DFT results

With r2SCAN+U, we obtain for triclinic Li3MnAl2O6 [P-1] a cell volume of 231.4 Å³ and a number of atoms in the cell of 24.

With r2SCAN, we obtain for tetragonal Sc2RuSn [P4/mmm] a unit cell volume of 78.09 Å³, a number of formula units Z of 1 and a volume per atom of 19.52 Å³.

With PBEsol, we obtain for tetragonal Hf2TiRu [P4/mmm] a volume of the unit cell of 71.35 Å³ and a number of atoms in the cell of 4.

Calculations on monoclinic SrCaMo2O6 [P2_1/m] with r2SCAN+U yield a cell volume V of 249.2 Å³, a number of formula units Z of 2 and a volume per atom of 12.46 Å³.

With PBEsol, we obtain for hcp copper [P6_3/mmc] a cell volume (2 atoms) of 22.65 Å³.

With PBE, we obtain for B11 TiAg a volume of the conventional unit cell (4 atoms) of 69.92 Å³.

With LDA, we obtain for Ga3AlN2Sb2 [P3m1] a volume of the unit cell of 138.7 Å³ and a number of formula units Z of 1.

With vdW-DF3-opt1, we obtain for PdAg2F6 [P-31m] a unit cell volume (Z = 1) of 126.2 Å³ and a volume per atom of 14.02 Å³.

Calculations on tetragonal Al3BN2P2 [P-4m2] with r2SCAN yield a unit cell volume (Z = 1) of 102.8 Å³ and a volume per atom of 12.84 Å³.

Calculations on orthorhombic Ca2VO4 [Pbam] with r2SCAN+U yield a cell volume (14 atoms) of 166.5 Å³.

With r2SCAN, we obtain for orthorhombic KCu2F5 [Pmc2_1] a unit cell volume (16 atoms) of 253.4 Å³ and a volume per atom of 15.84 Å³.

Calculations on monoclinic K2RuO2F4 [C2/m] with MACE-MPA-0 (machine-learned potential) yield a volume of the conventional unit cell of 292.7 Å³ and a number of atoms in the cell of 18.

With SevenNet-0 (machine-learned potential), we obtain for orthorhombic ScFeTa2O8 [Imm2] a conventional cell volume of 284.2 Å³, a number of atoms in the cell of 24 and a volume per atom of 11.84 Å³.

Calculations on rhombohedral molybdenum dioxide [R3m] with r2SCAN+rVV10 yield a volume of the conventional unit cell (hexagonal axes) of 100.5 Å³, a number of formula units Z of 3 and a volume per atom of 11.17 Å³.

Calculations on hexagonal SrPdO3 [P6_3/mmc] with PBEsol yield a volume of the unit cell (Z = 2) of 133.9 Å³.

With PBEsol, we obtain for tetragonal AgRa2ReS2O4 [I4/mmm] a volume of the unit cell (Z = 2) of 385.0 Å³.